* rutile CrO2 in P42/mnm: r²SCAN magnetic moment 0.67 μ_B/atom; vs expt.: saturation moment per atom = 0.677 μB
* MnTiTeO<sub>6</sub> in P-31c, #163: r2SCAN+U magnetic moment 0.00 μ_B/atom
* delafossite CuAlO<sub>2</sub> in R-3m, #166: r2SCAN+U magnetic moment 0.00 μ_B/atom
* SrCoGe<sub>2</sub>O<sub>6</sub> in C2/c, #15: r2SCAN+U magnetic moment 0.00 μ_B/atom